- Ag₂NiO₃ (space group P3̄m1): DFT-HSE06 magnitude of the largest Ni magnetic moment within atomic spheres 1.51 μB, magnitude of the largest O magnetic moment within atomic spheres 0.67 μB, magnitude of the largest Ag magnetic moment within atomic spheres 0.31 μB
- RaH2Br4 (space group Fdd2): r2SCAN+rVV10 average Bader volume per Ra atom 32.7 Å^3, average Bader volume per H atom 4.0 Å^3, average Bader volume per Br atom 37.8 Å^3
- BaMoF₇ (space group P2₁/m): r2SCAN+U size of the Mo NMR quadrupolar coupling CQ 11.1 MHz, highest ν_NQR(Mo) 3.31 MHz
- ThPd (space group Pnma): DFT-r2SCAN formation enthalpy -0.77 eV/atom
- CoNiGe (space group Pnma): DFT-r2SCAN size of the Ni NMR quadrupolar coupling CQ 7.68 MHz, highest ν_NQR(Ni) 4.28 MHz, main component Vzz of the EFG tensor at Ge 7.94 ×10²¹ V/m², electric field gradient asymmetry η at the germanium nucleus 0.11, size of the Ge NMR quadrupolar coupling CQ 37.6 MHz, highest ν_NQR(Ge) 6.27 MHz
- MgRhZn (space group Amm2): DFT-r2SCAN Rh-4d N(EF) per eV per Rh atom 0.24, Zn-3d N(EF) per eV per Zn atom 0.007
- Rb₂PdSSe (space group Imm2): DFT (LDA) lowest Γ-point phonon frequency excluding acoustic modes (imaginary reported as negative) 58.90 1/cm
- MgCd5Te6 (space group R3): DFT-r2SCAN calculated bandgap energy 1.49 eV